Simulation summary

[r2SCAN meta-GGA] orthorhombic Ca₃Ga₄O₉ in Cmm2: single-axis rms displacement u_rms (Ca, 298 K) = 0.093 angstrom, single-axis rms displacement u_rms (Ga, 298 K) = 0.074 angstrom, single-axis rms displacement u_rms (O, 298 K) = 0.093 angstrom
[r2SCAN+U] CsRbPuO3 in C2/c: magnetization = 0.32 T
[r2SCAN+rVV10] P-3m1 Ag2F(10-10) on Pnnm FeP2(001): shortest film–substrate distance = 1.89 angstrom, interface dipole potential step ΔV = 0.32 eV
[r2SCAN meta-GGA] tetragonal Nb₈N₉ in I4̄m2: atomic volume = 10.7 Å³ per atom